Simulation summary

[r2SCAN meta-GGA] Sc6Pd7Al16 (Fm-3m, cubic): log-log slope of magnetic moment versus volume = -0.29, bulk modulus = 123 GPa
[DFT (PBEsol)] Ta2Co (I4/mcm): lowest zone-center optical phonon frequency (negative if imaginary) = 99.74 1/cm
[r2SCAN meta-GGA] Sc3Mg2Ru (P4/mmm, tetragonal): bulk modulus K = 65 GPa
[DFT (PBEsol)] Cu2GaBS4 (I-42m): average volume per atom = 15.9 Å3/atom
[HSE06 hybrid DFT] La3Th2UN6 (C2/m, monoclinic): calculated E_gap = 0.00 eV
[r2SCAN meta-GGA] LaMg3Sn2 (C2/m, monoclinic) (remark: metallic, and in good metals electrons carry most of the heat): B/G = 2.70, longitudinal sound velocity = 3.96 km s⁻¹, transverse speed of sound = 1.97 km s⁻¹, mean acoustic wave velocity = 2.21 km s⁻¹, Debye temperature = 222 K, minimal lattice thermal conductivity (k_min) = 0.50 W/(m·K)
[DFT-LDA] Fe3Al (Fm-3m, cubic), -0.75% uniaxial strain along [110]: average volume per atom = 10.8 Å3/atom
[r2SCAN meta-GGA] BaPdPt2In4 (R-3m, rhombohedral): volume-normalized absorption cross section of a small nanosphere in water (400–700 nm) = 27 μm²/μm³, volume-normalized absorption cross section of a small nanosphere in water (700–1350 nm) = 4.0 μm²/μm³
[r2SCAN meta-GGA] HgZn3S3Te (R3m), -0.8% uniaxial strain along [1-100]: c-axis lattice parameter = 40.30 Å, ρ = 5.613 g cm⁻³, average distance from each atom to its closest neighbor = 2.407 Å, shortest Hg–neighbor distance in the first coordination shell = 2.497 Å, mean ε_trans = 0.222 %
[r²SCAN+rVV10 with HSE06 band edges] 3R-MoTe2, Re-on-Mo substitution (ReMo), in the growth that favours it most: formation energy (EF = Eg/2) = 0.79 eV
[HSE06 hybrid DFT] Ta4V3CrFe4 (P2/m): formation energy from the elements = 0.33 eV atom⁻¹
[r2SCAN meta-GGA] ScIn7N8 (Cm): shallow-donor binding energy in the hydrogenic effective-mass approximation = 8.6 meV, effective Bohr radius of a hydrogenic donor = 66.0 Å, effective static dielectric constant seen by a point charge = 12.8
[rev-vdW-DF2] Li4CuNI2 (Immm): formation energy from the elements = -0.91 eV atom⁻¹
[r2SCAN meta-GGA] Nb4RuIr3 (Pmmm): Nb-4d N(EF) per eV per Nb atom = 0.95, Ru-4d N(EF) per eV per Ru atom = 0.72, Ir-5d N(EF) per eV per Ir atom = 0.45
[DFT (PBEsol)] ZrSn3S6Te2 (Cm), Cl substituting for S (site 2 of 4), 1 in 12: DOS near EF (about ±0.4 eV) = 0.234 states/eV per atom
[PET-OMat-S (machine-learned potential)] Rh4NiZn (C2/m), (100) surface, 13.0 Å film: surface formation energy = 1.64 J/m^2